Calculated properties

1. infinite-layer BaCuO2: r2SCAN bulk modulus 112 GPa [experiment: BaCuO2 (Im-3m): bulk modulus = 114 GPa]
2. Br1 H2 Tb1 in R-3m: r2SCAN+rVV10 (remark: without LO-TO splitting) highest optical phonon frequency at Γ 1264 cm⁻¹
3. Cu2SiS3 (010) on Na3OCl (110): r2SCAN+rVV10 with HSE06 band edges hole barrier from Cu2SiS3 into Na3OCl -0.73 eV, electron barrier from Na3OCl into Cu2SiS3 -1.88 eV
4. TiVSn2S8 in P-3m1, -3.6% biaxial strain in the (0001) plane: HLE17 net spin moment 0.08 Bohr magnetons per atom
5. Mo2C (101)/TiW (110) [bcc (110)] interface: r2SCAN+rVV10 separation work 4.86 J/m2, shortest nearest-neighbour distance across the interface 2.10 Å, contact potential -0.34 eV
6. At8 Li6 V1 in Fm-3m: r2SCAN+rVV10 mean atomic volume 30.6 Å^3/atom
7. Au4 Cu1 Ga2 Y1 in R-3m: r2SCAN bare plasma frequency ω_pl 5.89 eV, Fermi-surface rms average of v_F 8.81 ×10⁵ m/s, bulk resistivity × electron mean free path 12.7 ×10⁻¹⁶ Ω m², lowest plasma frequency ω_p 4.04 eV, largest principal value of ω_p 6.62 eV, product of resistivity and electron mean free path along the most favourable axis 10.2 ×10⁻¹⁶ Ω m²
8. Au1 Hf2 Sb3 in P-4m2: r2SCAN free-carrier plasma energy without interband screening 4.42 eV, minimum Drude plasma frequency over polarization directions 2.39 eV, lowest plasmon energy 16.78 eV, plasmonic figure of merit −ε′/ε″ at 633 nm 0.12, solar absorptance of an opaque sample 46 %, daylight transmittance of a 10 nm film 32 %
9. Ga1 I3 O9 in P6_3, H_i center: r2SCAN with HSE06 band edges (+1/−1) CTL above the VBM 3.25 eV, (+1/−1) CTL below the CBM 1.65 eV
10. Cd1 P1 Sb1 in C2, Si_P center: HSE06 (0/−1) CTL above the VBM 0.00 eV, (0/−1) CTL below the CBM 0.71 eV
11. LiFe(SO4)(OH) in P21/c: r2SCAN+U largest magnetic moment from the spin density integrated over an atomic sphere 3.45 Bohr magnetons, mean spin-splitting energy over the uppermost 1 eV of the occupied bands 0.004 eV, average spin splitting in the lowest 1 eV of unoccupied states 0.008 eV, energy of the lowest competing magnetic order relative to the lowest altermagnetic order 0.0 meV per magnetic atom
12. Ga1 O3 Y1 in Pcca: r2SCAN+D3(BJ)-ATM m_h* (harmonic average over directions) 0.923 m0
13. Al3 As1 Sb2 in P-4m2: PBEsol conduction-band effective mass 0.15 m0
14. Be1 Ge1 P2 in I-42d, Be_Ge center: r2SCAN with HSE06 band edges (remark: further charges may be stable) (−1/−2) CTL above the VBM 0.26 eV, (−1/−2) CTL below the CBM 1.36 eV
15. SrAgBr6 in P-1: HSE06 computed bandgap energy 1.04 eV
16. In3 Rh2 Ti2 Zr1 in Amm2: r2SCAN R at λ = 450 nm 53 %, R at λ = 550 nm 54 %, R at λ = 633 nm 56 %, R at λ = 650 nm 58 %